Simulation summary

| crystal | space group | theory | result |
|---|---|---|---|
| tetragonal CdZnGeO3 | P4mm, no. 99 | r2SCAN+rVV10 | conventional cell volume 168.9 Å³; number of atoms in the cell 12; volume per atom 14.08 Å³ |
| ZrInAl2 | P4/mmm | HSE06 hybrid DFT | conventional cell volume 75.07 Å³; number of atoms in the cell 4 |
| orthorhombic Ag3Dy2RbTe5 | Cmcm, no. 63 | r2SCAN meta-GGA | conventional cell volume 1358 Å³; number of atoms in the cell 44 |
| Zr2Cu2GeSi | Cmcm | r2SCAN meta-GGA | conventional cell volume (24 atoms) 383.0 Å³; volume per atom 15.96 Å³ |